First-principles data

Nb$_5$ZrBa$_3$O$_{12}$ (space group P4/nmm)
functional: r²SCAN
O 2p electron count per atom (filled states): 5.0
O 2p-band center vs. E$_F$ (occupied states): -5.66 eV

Cu$_2$IrY$_2$ (space group C2/m)
functional: r²SCAN
absorptive part of the interband relative permittivity at 3 eV: 13
absorptive part of the interband relative permittivity at 5 eV: 6.3

SrAg2Ga6 (space group Immm)
functional: r²SCAN
ρλ along the worst axis: 21.8 ×10⁻¹⁶ Ω m²

In$_4$Rh$_3$ (space group Cmmm)
functional: PBEsol
average volume per atom: 18 Å^3/atom

TaCu$_2$AgS$_4$ (space group P$\bar{4}$2m)
functional: r²SCAN
average vibrational frequency of the silver atoms: 78 cm⁻¹
average vibrational frequency of the copper atoms: 131 cm⁻¹
average vibrational frequency of the tantalum atoms: 160 cm⁻¹
average vibrational frequency of the sulfur atoms: 272 cm⁻¹

Ca$_3$SnO(110) (Pm$\bar{3}$m)/CuAlTe$_2$(110) (I$\bar{4}$2d) junction
functional: r2SCAN+rVV10 with HSE06 band edges
valence-band offset (Ca$_3$SnO minus CuAlTe$_2$): 1.29 eV
conduction-band offset (Ca$_3$SnO minus CuAlTe$_2$): -0.576 eV

AuLaOS (space group P2$_1$)
functional: r²SCAN
average volume per atom: 24 Å^3/atom

PbRbCsS$_2$ (space group C2/m)
functional: r2SCAN+rVV10
hull distance: 79 meV/atom
cohesive energy of the solid: 3.17 eV/atom
mass density: 3.96 g/cm^3
DFT+SOC formation energy: -0.973 eV/atom

Pd$_2$LaGeP (space group I4mm)
functional: r²SCAN
reflectivity for light of wavelength 450 nm: 43 %
reflectivity for light of wavelength 550 nm: 47 %
reflectivity for light of wavelength 633 nm: 45 %
reflectivity for light of wavelength 650 nm: 44 %

AlPtSr$_2$O$_6$ (space group P$\bar{1}$)
functional: r²SCAN
DOS-weighted average phonon frequency ω$_{av}$: 328 cm⁻¹
Debye temperature from the mean lattice vibrational frequency: 629 K
width of the widest forbidden frequency range between phonon bands: 137 cm⁻¹
vibrational zero-point energy: 61.0 meV/atom
mass-specific isochoric heat capacity at 298 K: 0.401 kJ/(kg K)

AgHf$_2$P$_3$O$_{12}$ (space group R$\bar{3}$c)
functional: r²SCAN
vibrational frequency with the highest IR intensity: 1012 cm⁻¹
highest infrared intensity among the vibrational modes: 9392 km/mol
sum of infrared (IR) band intensities: 19370 km/mol
highest polar LO phonon frequency: 1249 cm⁻¹

MnGe (manganese monogermanide) (space group P6$_3$/mmc)
functional: r²SCAN
ρλ along the worst axis: 16.1 ×10⁻¹⁶ Ω m²
transport spin polarization P$_t$: 63 %

Sn$_2$AuNb (space group P3$_1$)
functional: the learned potential PET-MAD, at its own relaxed structure and not DFT's
MLIP-relaxed volume: 21.19 Å^3/atom
formation energy ΔE$_f$ with structures relaxed and evaluated by a machine-learned interatomic potential: -0.150 eV/atom
formation energy with respect to competing phases, with relaxations and energies from the same ML interatomic potential: -4 meV/atom

PdIn2 (space group Fm-3m)
functional: PBEsol
density of states within about 0.4 eV of the Fermi energy: 0.391 states/eV per atom
Voigt–Reuss–Hill shear modulus: 26.88 GPa
Young's modulus (Voigt–Reuss–Hill average): 73.46 GPa
C$_{11}$: 124.9 GPa
C$_{12}$: 74.99 GPa
C$_{44}$: 28.24 GPa

Na2CeTiCl8 (space group P2/m)
functional: r2SCAN+U+rVV10
m$_e$* at 3° from c: 8.6 m_e
m$_e$* (3° from a*): 30 m_e
effective mass of electrons along the crystallographic b axis: 32 m_e

FeB-type hafnium monosilicide, single yttrium impurity atom
functional: r²SCAN
remark: it replaces Hf; with a chemical potential of -1.71 eV for the replaced atom
solution energy relative to the elemental solute: -1.20 eV

rhodplumsite (Pb$_2$Rh$_3$S$_2$), -1.6% (0001) biaxial strain
functional: r²SCAN
average volume per atom: 19 Å^3/atom

Rb2B10O14(OH)4·H2O (space group P-1)
functional: r²SCAN
CBM effective mass: 0.57 m_e

Be$_3$ZnTe$_4$ (space group P$\bar{4}$3m), aluminum dopant on a zinc site, optimal growth conditions for forming the defect
functional: r2SCAN with HSE06 band edges
ΔH$_f$ (E$_F$ = E$_{VBM}$ + E$_g$/2): 0.51 eV

Be2Sn2P3Bi (space group C2)
functional: r²SCAN
mass density: 5.213 g/cm^3
average nearest-neighbor distance: 2.322 Å
cell parameter a: 12.51 Å
b lattice parameter: 5.618 Å
c: 5.618 Å
β angle of the conventional unit cell: 116.0 deg

Be$_5$Te$_3$Se$_2$ (space group I$\bar{4}$m2), antimony dopant on a tellurium site, Wyckoff position 2c at (0, 0.5, 0.25), growth conditions giving the defect its lowest formation energy
functional: r2SCAN with HSE06 band edges
remark: further charges may be stable
ΔH$_f$ (E$_F$ = E$_{VBM}$ + E$_g$/2): 0.59 eV

MgAl2SiAs4 (space group Pmn21), (100) surface
functional: r²SCAN
surface energy σ: 0.7 J m-2

rhombohedral bismuth triiodide
functional: r2SCAN + SOC
relaxation-time-normalized electrical conductivity of the undoped crystal at 900 K: 0.0011 ×10¹⁸ per Ω m s

zircon-type YAsO4 (space group I41/amd), on the r2SCAN structure
functional: G0W0 and the Bethe-Salpeter equation, for the lowest exciton, which may be dark or indirect
calculated optical bandgap: 6.43 eV